Crystal  Space group  System  Functional  Result
Sc2HfCu2  P-3m1  on the lattice of Sc2HfIr2  PBEsol  computed band-gap energy 0.00 eV
ScZrRh  Cmcm  -  r2SCAN  mean Bader effective charge Q_B of Sc 1.50 e; mean Bader effective charge Q_B of Zr 0.45 e; mean Bader effective charge Q_B of Rh -1.95 e